DFT results

We ran r2SCAN on Sc₂NiGa₅ (space group I4/mmm, No. 139) and found that its number of electrons in occupied 4p states per Ga atom is 2.2 and its mean energy of the filled gallium 4p states measured from the Fermi level is -3.63 eV.
We ran r2SCAN on YNiIn (space group P6̄2m, No. 189) and found that its ρ (I ∥ a) at 300 K is 72 μΩ cm and its electrical resistivity along the c axis at 300 K is 28 μΩ cm.
We ran r2SCAN on PdAl₂O₄ (space group P2₁/c, No. 14) and found that its volume per atom is 9.8 A^3/atom.
We ran r²SCAN+U on KSr2Cr2F11 (space group I4/mmm) and found that its net magnetization is 0.00 Bohr magnetons per atom.
We ran r2SCAN on Mg₂ZnF₆ (space group Pnnm, No. 58) and found that its rms displacement of Mg along the a axis at 298 K is 0.093 Å, its b-axis RMS displacement of Mg at 298 K is 0.077 Å, its r.m.s. amplitude of thermal vibration of Mg along the c-axis at T = 298 K is 0.081 Å, its rms displacement of Zn along the a axis at 298 K is 0.112 Å, its b-axis RMS displacement of Zn at 298 K is 0.073 Å and its r.m.s. amplitude of thermal vibration of Zn along the c-axis at T = 298 K is 0.083 Å.
When PdAu₂Bi₆ (space group P2₁/c, No. 14) is calculated with r²SCAN+rVV10, the volume per atom is 26.5 A^3/atom.
We ran DD-r²SCANH on CaSO₄ (space group Pmn2₁, No. 31) and found that its computed minimum direct band gap is 10.60 eV.
When the NiAl–ZnO (0001) interface is calculated with r2SCAN, the interfacial energy γ is -1.33 J/m2.
When YMgPt₂Al₂ (space group P3̄m1, No. 164) is calculated with r2SCAN, the number of electrons in occupied 4d states per Y atom is 2.0, the mean energy of the filled yttrium 4d states measured from the Fermi level is -2.61 eV, the number of electrons in occupied 5d states per Pt atom is 9.1, the mean energy of the filled platinum 5d states measured from the Fermi level is -3.86 eV, the number of electrons in occupied 3p states per Al atom is 2.5 and the mean energy of the filled aluminum 3p states measured from the Fermi level is -3.36 eV.
We ran PBEsol on Heusler ScCu2Ga (space group Fm-3m) and found that its calculated density is 7.09 g/cm3, its energy relative to competing phases is 8 meV per atom and its Fermi-level density of states is 0.34 per eV per atom.
When Sc₂NiPd (space group P4/mmm, No. 123) is calculated with r2SCAN, the avg. Bader charge (Sc) is 1.54 e, the avg. Bader charge (Ni) is -1.40 e and the avg. Bader charge (Pd) is -1.69 e.
We ran r2SCAN on BaIr₂P₂ (space group I4/mmm, No. 139) and found that its resistivity ρ at 300 K is 37.0 μΩ cm.
When Ni₅Si₃ (space group C2/c, No. 15) is calculated with r2SCAN, the small-sphere absorption in water over the 400–700 nm range is 23 μm²/μm³ and the small-sphere absorption in water over the 700–1350 nm range is 5.5 μm²/μm³.
When a La self-interstitial (Laᵢ) in BaLa₂O₄ (space group Fd3̄m, No. 227) is calculated with r²SCAN with HSE06 band edges (remark: further charges may be stable), the N_unpaired (q = +3) is 0.00 and the N_unpaired (q = +2) is 1.
When amorphous germanium-antimony-selenium (35 at.% Ge, 35 at.% Sb and 30 at.% Se) is calculated with r²SCAN with HSE06's shift (remark: a learned potential made the glass), the index of refraction (n) for 1550 nm light is 4.767.
We ran r2SCAN on Ta₃SiN₄ (space group Pm3̄m, No. 221) and found that its number of electrons in occupied 5d states per Ta atom is 3.3, its mean energy of the filled tantalum 5d states measured from the Fermi level is -4.63 eV, its number of electrons in occupied 3p states per Si atom is 1.2, its mean energy of the filled silicon 3p states measured from the Fermi level is -7.18 eV, its number of electrons in occupied 2p states per N atom is 4.1 and its mean energy of the filled nitrogen 2p states measured from the Fermi level is -6.74 eV.
When La₃SbS₆ (space group Cmc2₁, No. 36) is calculated with r2SCAN (remark: signs depend on the cell's orientation), the second-order non-linear optical coefficient d33 is -57.2 pm/V, the second-order non-linear optical coefficient d32 is -25.9 pm/V and the second-order non-linear optical coefficient d31 is 5.72 pm/V.
We ran r²SCAN with HSE06 band edges on a Nb₃W gate electrode on amorphous SiO₂ (remark: a learned potential made the glass; doubtful) and found that its p-type Schottky barrier is 5.32 eV.
When CaNiO₂ (space group P4/mmm, No. 123) (at 8 GPa) is calculated with PBEsol+DMFT, the largest local d moment surviving at long times in the paramagnet is 1.402 μB and the largest instantaneous d-shell moment m_inst is 1.640 μB.
When C₁₄H₉Cl₃N₂OS (space group P1̄, No. 2) is calculated with r²SCAN+rVV10, the nearest-neighbour C–Cl distance is 1.73 Å.
When Mg₂ZrZn₄ (space group Immm, No. 71) is calculated with r2SCAN, the mean atoms-in-molecules (AIM) basin volume for Mg is 7.2 Å³, the mean atoms-in-molecules (AIM) basin volume for Zr is 15.9 Å³ and the mean atoms-in-molecules (AIM) basin volume for Zn is 22.9 Å³.
When tetragonal BaC2 (space group I4/mmm) is calculated with revPBE, the formation enthalpy is 0.04 eV per atom. Experimentally, it has a formation enthalpy of -18 kcal/mol (298 K).
When a neutral Se-on-Pb antisite (SePb) (site 1 of 2) in Pb₆Se₅Te (space group C2/m, No. 12) (36-atom cell, from the pure elements) is calculated with HSE06 (remark: doubtful: it includes the strain energy of another functional's geometry), the E_f is 2.73 eV.
We ran r²SCANh+SOC on ordered Ba₀.₅Sr₀.₅C₂ (space group P1̄, No. 2) and found that its computed band gap is 3.29 eV.
When Sr₂MnAlSe₅ (space group Cmc2₁, No. 36) is calculated with r²SCAN+rVV10, the net magnetization is 0.44 Bohr magnetons per atom.
When Cs8Zr3Ti12TaAsO35 (space group P1) is calculated with HSE06, the computed band gap is 2.44 eV.
We ran r²SCAN+SOC on holes in low-cristobalite AlPO₄ and found that its peak thermoelectric power factor per relaxation time at 300 K is 13 ×10¹⁰ W/(m K² s), its peak thermoelectric power factor per relaxation time at 600 K is 27 ×10¹⁰ W/(m K² s) and its peak thermoelectric power factor per relaxation time at 900 K is 30 ×10¹⁰ W/(m K² s).
We ran AM05+U on a substitutional Mn impurity at the Mg site (MnMg) in layered hexagonal MgMoN₂ (25% Mn) and found that its net spin magnetisation per cell is 5 μB and its largest single-site spin moment (m_max) is 4.514 μB.
We ran HSE06 on a substitutional Al impurity at the Sn site (AlSn) in Cu₂CdSnS₄ (space group Pmn2₁, No. 31) and found that its (0/-) level relative to the valence band maximum is 0.07 eV and its (0/-) level's depth below the conduction band minimum is 1.06 eV.
We ran r²SCAN+rVV10 with HSE06 band edges on a substitutional F impurity at the Se site (FSe) in CsTeSe₃ (space group P2₁/c, No. 14) (site 4e at 0.12 0.6 0.47, in the growth that favours it most) (remark: further charges may be stable) and found that its formation energy (charge +1, Fermi level at VBM) is 1.19 eV, its formation energy (charge 0, Fermi level at VBM) is 1.04 eV and its formation energy (charge -1, Fermi level at VBM) is 1.59 eV.
We ran r2SCAN on InGa₂Sn₄ (space group Cmmm, No. 65) and found that its small-sphere absorption in water over the 400–700 nm range is 5.3 μm²/μm³ and its small-sphere absorption in water over the 700–1350 nm range is 1.4 μm²/μm³.
We ran r2SCAN on the (001) TeO₃ surface (space group Pnna, No. 52) (terminated by half a plane of O over Te, from the bulk band edges) and found that its valence band maximum below the vacuum level is 10.14 eV.